{"compound": "Hf4GaGe7", "space_group": "I-4m2", "method": "r²SCAN", "unit cell volume [Å³]": 423.8, "number of atoms in the cell": 24}
{"compound": "CuGaI2Br2", "space_group": "P-4", "method": "r²SCAN+rVV10", "unit cell volume (Z = 2) [Å³]": 381.2}
{"compound": "TiPdSi2", "space_group": "Pmc21", "method": "r²SCAN", "unit cell volume [Å³]": 118.1, "number of atoms in the cell": 8}
{"compound": "Na2Au2TeSe", "space_group": "Amm2", "method": "PET-OMAD-S (machine-learned potential)", "remark": "doubtful", "unit cell volume (12 atoms) [Å³]": 292.8}
{"compound": "TiSn3Sb5", "space_group": "Pmmm", "method": "r²SCAN+rVV10", "unit cell volume [Å³]": 487.1, "number of atoms in the cell": 18}
{"compound": "NiAs-type SnCu", "space_group": "P63/mmc", "method": "PBEsol", "unit cell volume (Z = 2) [Å³]": 73.26, "volume per atom [Å³]": 18.31}
{"compound": "MgZn3TeS2Se", "space_group": "Amm2", "method": "HSE06", "unit cell volume [Å³]": 378.7, "number of atoms in the cell": 16}
{"compound": "Ag5Sn", "space_group": "R32", "method": "HISS+SOC", "unit cell volume (hexagonal axes) [Å³]": 332.9, "number of atoms in the cell": 18}
{"compound": "Hf3MoSe6", "space_group": "R-3", "method": "PBEsol", "unit cell volume (hexagonal axes) [Å³]": 627.7, "number of atoms in the cell": 30, "volume per atom [Å³]": 20.92}
{"compound": "MnCo3Ga4", "space_group": "I4/mmm", "method": "r²SCAN", "unit cell volume [Å³]": 197.0, "number of formula units Z": 2, "volume per atom [Å³]": 12.31}
{"compound": "SiSe2", "space_group": "I-42d", "method": "r²SCAN", "unit cell volume [Å³]": 316.9, "number of formula units Z": 4}
{"compound": "Cu2AlBSe4", "space_group": "I-4", "method": "HSE06", "unit cell volume (16 atoms) [Å³]": 310.6}
{"compound": "LiSbSe2", "space_group": "R-3m", "method": "r²SCAN", "unit cell volume (hexagonal axes, 12 atoms) [Å³]": 277.0}
{"compound": "Cd4MgSe5", "space_group": "I-4m2", "method": "PBEsol", "unit cell volume [Å³]": 554.3, "number of formula units Z": 2, "volume per atom [Å³]": 27.72}
{"compound": "TiSn3O8", "space_group": "Immm", "method": "PET-MAD-S 1.6+D3(BJ) (machine-learned potential)", "unit cell volume (Z = 2) [Å³]": 278.4}
{"compound": "CeRu4Sb12", "space_group": "Im-3", "method": "PBEsol", "unit cell volume (Z = 2) [Å³]": 791.5}
{"compound": "SnPbGeBr6", "space_group": "P312", "method": "r²SCAN+rVV10", "unit cell volume [Å³]": 295.6, "number of atoms in the cell": 9}
{"compound": "Ti5Si5Se4S", "space_group": "P4/n", "method": "r²SCAN", "unit cell volume [Å³]": 488.7, "number of formula units Z": 2}
{"compound": "SnF2", "space_group": "Fm-3m", "method": "PBE", "unit cell volume (12 atoms) [Å³]": 201.4, "volume per atom [Å³]": 16.78}
{"compound": "Ta2Mo4C5", "space_group": "P1", "method": "r²SCAN+rVV10", "unit cell volume (Z = 1) [Å³]": 126.4}
{"compound": "antifluorite Mg2Pb", "method": "MS2", "unit cell volume [Å³]": 319.4, "number of atoms in the cell": 12}
{"compound": "Y4TeSe3", "space_group": "P63/mmc", "method": "r²SCAN+rVV10", "unit cell volume [Å³]": 398.6, "number of atoms in the cell": 16, "volume per atom [Å³]": 24.91}
{"compound": "SrSnHgO2Br2", "space_group": "Cm", "method": "MACE-MPA-0 (machine-learned potential)", "unit cell volume [Å³]": 335.2, "number of formula units Z": 2}
{"compound": "PbSb2O6-type CaSb2O6", "space_group": "P-31m", "method": "r²SCAN+rVV10", "unit cell volume [Å³]": 118.8, "number of formula units Z": 1}
{"compound": "Co2TaAl", "space_group": "P4/mmm", "method": "r²SCAN", "unit cell volume (Z = 1) [Å³]": 50.28}
{"compound": "TiSiC2", "space_group": "P3m1", "method": "r²SCAN", "unit cell volume [Å³]": 140.3, "number of atoms in the cell": 12}
{"compound": "Co2RhNi3Mg6", "space_group": "Immm", "method": "BLYP", "unit cell volume [Å³]": 351.1, "number of atoms in the cell": 24}
{"compound": "CoPd", "space_group": "P-6m2", "method": "PBEsol", "unit cell volume (Z = 1) [Å³]": 25.48}
{"compound": "RuIr2ZnGa2Ge2", "space_group": "Pnn2", "method": "PBEsol", "unit cell volume [Å³]": 474.2, "number of atoms in the cell": 32}
{"compound": "EuGe2-type CaSi2", "method": "r²SCAN", "unit cell volume [Å³]": 64.27, "number of formula units Z": 1, "volume per atom [Å³]": 21.42}
{"compound": "Mo3Fe3Al2C2", "space_group": "P-4m2", "method": "PBE", "unit cell volume [Å³]": 126.7, "number of formula units Z": 1}
{"compound": "Mg3SiPN5", "space_group": "P212121", "method": "r²SCAN+rVV10", "unit cell volume [Å³]": 429.2, "number of atoms in the cell": 40}